Computed values

Calculations on Zn2SiO4-V in Imma (-1.2% biaxial strain in the (100) plane) with DFT (r2SCAN) yield an electron effective mass of 0.33 electron masses. With HISS+SOC, we obtain for Li3Ag2AuF6 in C2/m, monoclinic an electron effective mass of 2.28 electron masses. Calculations on BSiPN4 in R3 with optPBE-vdW yield an electron effective mass of 1.63 electron masses. With r2SCAN+rVV10, we obtain for C10H20Cl3NbO2 in P-1, triclinic an electron effective mass of 45.00 electron masses. Calculations on Li6CaCl8 in Fm-3m with DFT (r2SCAN) yield an electron effective mass of 0.94 electron masses. With DFT (r2SCAN), we obtain for Sc3Au3Sb4 in I-43d, cubic an electron effective mass of 0.36 electron masses. With DFT (r2SCAN), we obtain for Ba3CaPb2O6 in P-3m1, trigonal an electron effective mass of 0.60 electron masses. With DFT (r2SCAN), we obtain for KNa(OH)2 in I4/mcm, tetragonal an electron effective mass of 0.48 electron masses.